Calculated properties

Formula	Space group	Functional	E above hull [meV/atom]	N(EF) [per eV per atom]	Bare linear specific-heat coefficient γb [mJ/(mol K²)]	Density ρ [g/cm^3]	N(EF) including spin-orbit coupling [per eV per atom]
Cs2CeTa2O7	C2/m	r²SCAN+U	39	0.33	9.2	7.48	0.32